DFT results

crystal  symmetry  system  functional  remark  result
Nb-Ru compound Nb4Ru  Fmmm  -  vdW-DF2  -  volume 18.4 Å³/atom
orthorhombic Ag2SO4  Fddd  -  r2SCAN  -  static dielectric constant 10.8
spinel Cr2MnO4  -  -  r2SCAN+U  -  vibrational free energy (50 K) 74 meV/atom; vibrational free energy (100 K) 73 meV/atom; vibrational free energy (200 K) 67 meV/atom; vibrational free energy (298 K) 55 meV/atom; vibrational free energy (600 K) -18 meV/atom; vibrational free energy (1000 K) -169 meV/atom
potassium barium strontium iodide (K2BaSrI6)  R3  -  r2SCAN+rVV10  -  quadrupole coupling size (Sr) 2.71 MHz; highest NQR line (Sr) 0.451 MHz
SrZrF6  Fm-3m  -  r2SCAN  -  bulk over shear modulus 2.74; longitudinal sound speed 5.23 km/s; transverse sound speed 2.59 km/s; mean sound speed 2.91 km/s; Debye temperature 310 K; minimum lattice thermal conductivity 0.74 W/(m K)
Ta3NbMoS10  R3m  -  r2SCAN+rVV10  -  mean Bader basin volume (Ta) 12.5 Å³; mean Bader basin volume (Nb) 12.4 Å³; mean Bader basin volume (Mo) 13.0 Å³; mean Bader basin volume (S) 22.6 Å³
Mg3Zr2NbN6  C2/m  -  r2SCAN  -  reflectance (450 nm) 33 %; reflectance (550 nm) 22 %; reflectance (633 nm) 18 %; reflectance (650 nm) 17 %
Pt-Pd-Cu compound Pt3Pd4Cu  I4/mmm  at 15 GPa  HSE06  -  calculated band gap 0.00 eV
BiCs4AsO5  Cm  keeping the Cs4BiSbO5 lattice  PBEsol  -  calculated smallest direct gap 2.626 eV
Rb2Nb6VCl18  R-3  -  r2SCAN+U and HSE06  -  static dielectric constant 7.3
ZrWGe  Pnma  -  r2SCAN  -  resistivity times mean free path along worst axis 30.2 ×10⁻¹⁶ Ω m²
CaAgAu2  Cmcm  -  r2SCAN  -  nearest neighbours (Au–Au) 2.89 Å; nearest neighbours (Ca–Au) 2.99 Å; nearest neighbours (Ag–Au) 3.01 Å
Sb5Se  Imm2  -  r2SCAN+rVV10  -  bulk modulus 43 GPa
sodium thallium plutonium oxide (Na2TlPuO6)  P21/c  -  r2SCAN  -  nearest neighbours (Pu–O) 1.91 Å; nearest neighbours (Tl–O) 2.03 Å; nearest neighbours (Na–O) 2.34 Å
cesium protactinium plutonium selenide (Cs3PaPu2Se6)  C2/m  -  r2SCAN+rVV10  -  mean Bader basin volume (Cs) 38.0 Å³; mean Bader basin volume (Pa) 22.1 Å³; mean Bader basin volume (Pu) 23.0 Å³; mean Bader basin volume (Se) 37.2 Å³
YPd2Au8  -  (100) film, about 7 Å thick (on the ordered crystal's own axes), with Cu for the outermost Au  r2SCAN  doubtful  density of states within about 0.2 eV of the Fermi level 0.391 states/eV per atom